DFT results

Sr$_{2}$NiIrO$_{6}$ (space group No. 148) was studied in DFT-r2SCAN, where its splitting of the conduction edge between the spins equals 0.00 eV.